DFT results

Task: estimate the r2SCAN+rVV10 result for Co1 K6 Se4 (P63mc, no. 186).
Answer: vibrational entropy at 50 K 68 J/(mol K), vibrational entropy at 100 K 187 J/(mol K), vibrational entropy at 200 K 353 J/(mol K), vibrational entropy at 298 K 458 J/(mol K), vibrational entropy at 600 K 647 J/(mol K) and vibrational entropy at 1000 K 786 J/(mol K)

Q: What does r²SCAN give for Ba1 C2 N4 Zn1 (Pbca, no. 61)?
A: The vibrational entropy at 50 K is 17.6 J/(mol K), the vibrational entropy at 100 K is 54.4 J/(mol K), the vibrational entropy at 200 K is 119.2 J/(mol K), the vibrational entropy at 298 K is 168.8 J/(mol K), the vibrational entropy at 600 K is 276.0 J/(mol K) and the vibrational entropy at 1000 K is 365.6 J/(mol K).

Q: What does r²SCAN give for Al1 Ni1 S2 (I212121, no. 24)?
A: The vibrational entropy at 50 K is 8.8 J/(mol K), the vibrational entropy at 100 K is 29.6 J/(mol K), the vibrational entropy at 200 K is 70.4 J/(mol K), the vibrational entropy at 298 K is 102.4 J/(mol K), the vibrational entropy at 600 K is 166.4 J/(mol K) and the vibrational entropy at 1000 K is 216.4 J/(mol K).

Task: estimate the r2SCAN+rVV10 result for CaBi2 (Cmcm).
Answer: vibrational entropy at 50 K 33.0 J/(mol K), vibrational entropy at 100 K 71.7 J/(mol K), vibrational entropy at 200 K 119.1 J/(mol K), vibrational entropy at 298 K 148.2 J/(mol K), vibrational entropy at 600 K 199.8 J/(mol K) and vibrational entropy at 1000 K 237.9 J/(mol K)

Q: What does r2SCAN+rVV10 give for As2 Ge1 Te4 (Pnma, no. 62)?
A: The vibrational entropy at 50 K is 58.1 J/(mol K), the vibrational entropy at 100 K is 140.7 J/(mol K), the vibrational entropy at 200 K is 248.5 J/(mol K), the vibrational entropy at 298 K is 315.7 J/(mol K), the vibrational entropy at 600 K is 436.1 J/(mol K) and the vibrational entropy at 1000 K is 525.0 J/(mol K).

Task: estimate the r²SCAN result for Ag1 Al1 Cd2 S4 (I-42m, no. 121).
Answer: vibrational entropy at 50 K 47.2 J/(mol K), vibrational entropy at 100 K 107.2 J/(mol K), vibrational entropy at 200 K 202.4 J/(mol K), vibrational entropy at 298 K 271.2 J/(mol K), vibrational entropy at 600 K 403.2 J/(mol K) and vibrational entropy at 1000 K 503.2 J/(mol K)

Q: What does r²SCAN give for Cs2AsOF5 (I4mm)?
A: The vibrational entropy at 50 K is 54.9 J/(mol K), the vibrational entropy at 100 K is 117.9 J/(mol K), the vibrational entropy at 200 K is 210.6 J/(mol K), the vibrational entropy at 298 K is 279.9 J/(mol K), the vibrational entropy at 600 K is 421.2 J/(mol K) and the vibrational entropy at 1000 K is 531.9 J/(mol K).

Q: What does r²SCAN give for Mn1 Rh1 Si1 Ti1 (F-43m, no. 216)?
A: The vibrational entropy at 50 K is 2.4 J/(mol K), the vibrational entropy at 100 K is 16.8 J/(mol K), the vibrational entropy at 200 K is 56.8 J/(mol K), the vibrational entropy at 298 K is 89.6 J/(mol K), the vibrational entropy at 600 K is 154.4 J/(mol K) and the vibrational entropy at 1000 K is 204.0 J/(mol K).

Q: What does r²SCAN give for B1 Ge1 Li1 O4 (I-4, no. 82)?
A: The vibrational entropy at 50 K is 3.5 J/(mol K), the vibrational entropy at 100 K is 16.1 J/(mol K), the vibrational entropy at 200 K is 51.8 J/(mol K), the vibrational entropy at 298 K is 88.2 J/(mol K), the vibrational entropy at 600 K is 178.5 J/(mol K) and the vibrational entropy at 1000 K is 259.0 J/(mol K).

Q: What does r2SCAN+rVV10 give for MgGaAlTe4 (I-4)?
A: The vibrational entropy at 50 K is 48.3 J/(mol K), the vibrational entropy at 100 K is 112.7 J/(mol K), the vibrational entropy at 200 K is 207.9 J/(mol K), the vibrational entropy at 298 K is 271.6 J/(mol K), the vibrational entropy at 600 K is 389.9 J/(mol K) and the vibrational entropy at 1000 K is 478.1 J/(mol K).

Q: What does r²SCAN give for half-Heusler ZrNiBi?
A: The vibrational entropy at 50 K is 15.6 J/(mol K), the vibrational entropy at 100 K is 45.9 J/(mol K), the vibrational entropy at 200 K is 90.0 J/(mol K), the vibrational entropy at 298 K is 118.2 J/(mol K), the vibrational entropy at 600 K is 169.5 J/(mol K) and the vibrational entropy at 1000 K is 207.6 J/(mol K).

Q: What does r²SCAN give for Al2 C3 V5 (R-3m, no. 166)?
A: The vibrational entropy at 50 K is 3 J/(mol K), the vibrational entropy at 100 K is 23 J/(mol K), the vibrational entropy at 200 K is 91 J/(mol K), the vibrational entropy at 298 K is 156 J/(mol K), the vibrational entropy at 600 K is 303 J/(mol K) and the vibrational entropy at 1000 K is 423 J/(mol K).

Task: estimate the r²SCAN result for Ga2 Yb1 (P63/mmc, no. 194).
Answer: vibrational entropy at 50 K 16.2 J/(mol K), vibrational entropy at 100 K 46.8 J/(mol K), vibrational entropy at 200 K 90.9 J/(mol K), vibrational entropy at 298 K 119.1 J/(mol K), vibrational entropy at 600 K 170.4 J/(mol K) and vibrational entropy at 1000 K 208.5 J/(mol K)

Q: What does r²SCAN give for Cr4 Mg1 Se8 (F-43m, no. 216)?
A: The vibrational entropy at 50 K is 49 J/(mol K), the vibrational entropy at 100 K is 153 J/(mol K), the vibrational entropy at 200 K is 326 J/(mol K), the vibrational entropy at 298 K is 445 J/(mol K), the vibrational entropy at 600 K is 664 J/(mol K) and the vibrational entropy at 1000 K is 828 J/(mol K).

Task: estimate the r²SCAN result for ZrRhSn (P-62c).
Answer: vibrational entropy at 50 K 11.1 J/(mol K), vibrational entropy at 100 K 38.1 J/(mol K), vibrational entropy at 200 K 80.7 J/(mol K), vibrational entropy at 298 K 108.6 J/(mol K), vibrational entropy at 600 K 159.6 J/(mol K) and vibrational entropy at 1000 K 197.7 J/(mol K)

Q: What does r2SCAN+rVV10 give for PdSe2Br6 (P-1)?
A: The vibrational entropy at 50 K is 92.7 J/(mol K), the vibrational entropy at 100 K is 192.6 J/(mol K), the vibrational entropy at 200 K is 324.9 J/(mol K), the vibrational entropy at 298 K is 409.5 J/(mol K), the vibrational entropy at 600 K is 563.4 J/(mol K) and the vibrational entropy at 1000 K is 676.8 J/(mol K).